DFT results

compound	symmetry	case	method	remark	result
MnRuSi2	No. 123	-	r2SCAN meta-GGA	-	spectral extent of optical hyperbolicity 0.00 eV; mean interband ε″ (800–2500 nm) 9.1
FrZnGaF6	No. 74	-	r2SCAN meta-GGA	-	mean atoms-in-molecules (AIM) charge on Fr 0.96 e; mean atoms-in-molecules (AIM) charge on Zn 1.54 e; mean atoms-in-molecules (AIM) charge on Ga 2.21 e; mean atoms-in-molecules (AIM) charge on F -0.78 e
Ta3VRu2	No. 123	-	r2SCAN meta-GGA	-	average atomic basin volume of tantalum from Bader analysis 15.1 Å³; average atomic basin volume of vanadium from Bader analysis 11.6 Å³; average atomic basin volume of ruthenium from Bader analysis 18.5 Å³
orthorhombic K3SbS4	-	-	HSE06 hybrid DFT	-	ε_inf 3.61; index of refraction (n) 1.90; refractive index anisotropy (Δn) 0.017; sub-gap reflectivity R 0.096; electronic contribution to the polarizability 25.2 Å³ per formula unit
Cu2NiSiSe4	Fmm2	-	r2SCAN meta-GGA	-	Cu 3d projected DOS at the Fermi level (states/eV per Cu atom) 0.081; Ni 3d projected DOS at the Fermi level (states/eV per Ni atom) 0.93; Si 3p projected DOS at the Fermi level (states/eV per Si atom) 0.041; Se 4p projected DOS at the Fermi level (states/eV per Se atom) 0.097
Ge29Sb17Te24Se30 glass	-	-	r²SCAN+rVV10	a learned potential made the glass	mass per unit volume 5.286 g/cc; elastic modulus 24.094 GPa; average number of nearest neighbors per atom 2.793; average distance between bonded atoms 2.650 Å; formation energy per atom (E_form) -0.063 eV/atom
Mo2Rh3Ag3	No. 38	-	MACE-MPA-0 (machine-learned potential)	-	bulk elastic modulus 136 GPa
LiPS	P21/m	-	optPBE-vdW	-	volume per atom 19 Å^3/atom
W(110) on CuAlO2(01−12) (delafossite structure)	-	-	r²SCAN+rVV10	-	interfacial separation 1.82 Å
BaNi(SO4)2	No. 12	-	r²SCAN+U shifted to the HSE06 gap	-	threshold energy for direct absorption of 1 per micrometer 5.86 eV; calculated onset energy in excess of the band gap E_g 0.11 eV; threshold energy for direct absorption of 10 per micrometer 6.52 eV; direct-transition absorption coefficient α(589 nm) 0.00 per μm; ideal PCE at 0.5 μm absorber thickness (direct transitions only) 0.0 %
ScB12C2	No. 74	-	r2SCAN meta-GGA	-	G-modulus 247 GPa; Young's modulus E 554 GPa; Poisson ratio (ν) 0.12; crystal density 3.02 g/cc; modulus of hydrostatic compression 244 GPa; universal anisotropy index A^U 0.08
AgZn4(100) surface	No. 12	11.8 Å thick film	DFT-LDA	doubtful: it includes the strain energy of another functional's geometry	surface energy per unit area 1.3 J/m²
α-Bi2O3	No. 14	positive charge carriers (holes)	r²SCAN+SOC	-	maximum power factor divided by relaxation time at room temperature 8.0 ×10¹⁰ W/(m K² s); maximum power factor divided by relaxation time at 600 K 21 ×10¹⁰ W/(m K² s); maximum power factor divided by relaxation time at 900 K 29 ×10¹⁰ W/(m K² s)
Rh6Zn5Sb	No. 71	-	r2SCAN meta-GGA	-	44 component of the elastic stiffness tensor in Voigt notation 106 GPa; 55 component of the elastic stiffness tensor in Voigt notation 60.0 GPa; 66 component of the elastic stiffness tensor in Voigt notation 106 GPa
SrEuCl2F2	No. 99	-	r2SCAN meta-GGA	-	mean atoms-in-molecules (AIM) charge on Sr 1.68 e; mean atoms-in-molecules (AIM) charge on Eu 1.65 e; mean atoms-in-molecules (AIM) charge on Cl -0.82 e; mean atoms-in-molecules (AIM) charge on F -0.85 e
Ta3AlN	Cmcm	(130) surface	r2SCAN meta-GGA	-	F adsorption energy (r2SCAN) -1.753 eV